Computed values

Q: What does r2SCAN give for Ca2MgAsP (Cmc21) (remark: signs depend on the cell's orientation)?
A: The linear EO (Pockels) coefficient r23 is 1.14 pm/V, the linear EO (Pockels) coefficient r42 is 0.87 pm/V, the linear EO (Pockels) coefficient r33 is -0.86 pm/V, the linear EO (Pockels) coefficient r13 is 0.36 pm/V and the linear EO (Pockels) coefficient r51 is -0.28 pm/V.

Q: What does HSE06 give for the (110) surface of Mg3V2O8 (Cmce) (ending in O over half a plane of O and MgVO, from the bulk band edges)?
A: The surface IP is 8.98 eV.